Calculated properties

crystal & symmetry & system & functional & coherence fraction κ$_C$/κ$_L$ at 300 K (MLIP, BTE, one element's mass changed) [%] & four-phonon scattering fraction for heat-carrying phonons at 300 K (BTE, MLIP, one element's mass changed) [%] & mean free path above which phonons carry half of the heat at 300 K (Boltzmann transport equation, machine-learned potential, altered mass for one element) [nm] & a-axis phonon thermal conductivity κ$_{ph}$ at T = 300 K (Boltzmann transport, machine-learned force field, one element's mass artificially changed) [W m⁻¹ K⁻¹] & MLIP-based phonon thermal conductivity in the b direction at 300 K from Boltzmann transport theory with one element's mass artificially altered [W m⁻¹ K⁻¹] & c-axis lattice thermal conductivity κ$_l$ at T = 300 K from Boltzmann transport with a machine-learning force field (MLFF) and a modified mass for one atomic species [W m⁻¹ K⁻¹] \\
\hline
tetragonal Ag$_2$ZnSiTe$_4$ & I$\bar{4}$, No. 82 & temperature: 300, mass of: Ag, mass: 197.0 & Boltzmann equation in PET-MAD, on a structure that the potential relaxed and DFT didn't, with Ag's mass set to 197 & 5.45 & 17.7 & 69.8 & 1.14 & 1.14 & 1.16 \\